Task: estimate the DFT-r2SCAN result for a neutral B vacancy in B6C in R-3m (site 18h at 0.11 0.89 0.39, B-rich).
Answer: defect formation enthalpy ΔH_f 3.62 eV

Q: What does DFT-r2SCAN give for Co2RhTe6 in C2/m?
A: The DOS at the Fermi level (SOC included) is 0.25 per eV per atom.

Task: estimate the DFT-r2SCAN result for Cu11In9 in P2/m.
Answer: worst-axis resistivity scaling figure of merit ρ_0 × λ 18.6 ×10⁻¹⁶ Ω m²

Q: What does r2SCAN + spin-orbit coupling give for electrons in TeZr in P-6m2 (remark: The undoped crystal's own electrons and holes change the coefficient by 10 μV/K or more up to 10²⁰ per cm³ at 300 K, up to 10²¹ at 600 K and up to 10²¹ at 900 K, and the second set's often at heavier doping and lower temperature too. Those values, of which some even have their sign reversed, hang on the overlap, and on giving electrons and holes the same relaxation time. r2SCAN can close a real gap. HSE06 gives these bands no gap)?
A: The Seebeck coefficient at 300 K and a carrier concentration of 1e+18 cm⁻³ is 38 μV/K, the Seebeck coefficient at 300 K and a carrier concentration of 1e+19 cm⁻³ is 38 μV/K, the Seebeck coefficient at 300 K and a carrier concentration of 1e+20 cm⁻³ is 30 μV/K and the Seebeck coefficient at 300 K and a carrier concentration of 1e+21 cm⁻³ is -67 μV/K.

Q: What does DFT-r2SCAN give for Y2Ni4IrGa3 in P-4m2?
A: The net magnetization is 0.016 T and the spin polarization of the density of states at the Fermi level is 10 %.

Task: estimate the r2SCAN+rVV10 result for a LaOBr (001)/RuO2 (100) junction (remark: this method missed its lab check).
Answer: optical dielectric constant of the film along the surface normal 4.27

Q: What does AMSET without the carriers' screening of phonons (r2SCAN's bands fitted to HSE06's, with spin-orbit coupling) give for AgCu2TaTe4 in P-42m (temperature: 600, bands: hse06, carriers: holes, doping: 19)?
A: The ratio of POP to total scattering rate for holes in the pristine crystal at T = 600 K is 87 %, the 1/τ_POP (holes, pure crystal, 600 K) is 17.0 per ps, the AMSET electrical conductivity at 600 K for a hole concentration of 10¹⁹ cm⁻³ is 135 S/cm and the p-type Seebeck coefficient S (10¹⁹ cm⁻³, 600 K, AMSET) is 328 μV/K.

Q: What does DFT-r2SCAN give for Al5CoMn in P4/mmm?
A: The net magnetization is 0.39 T and the spin polarization of the density of states at the Fermi level is -6 %.

Task: estimate the DFT-r2SCAN result for AlCaH24Ir2ReY4 in P3m1.
Answer: shear modulus 31 GPa and Young's modulus 80 GPa

Task: estimate the DFT-r2SCAN result for Au3In in Pmmn (under biaxial strain of +1.5% in the (001) plane, other dimensions fixed).
Answer: lowest ω_opt(Γ) (< 0 if imaginary) 35.40 cm⁻¹

Task: estimate the r2SCAN+rVV10 result for Cd2Cl5Na in Cmcm.
Answer: c-axis hole effective mass 0.49 m0 and hole effective mass along [100] 9.0 m0

Q: What does DFT-r2SCAN give for F5GaSi in Immm?
A: The hole effective mass along [100] is 0.85 m0 and the hole effective mass along b is 16 m0.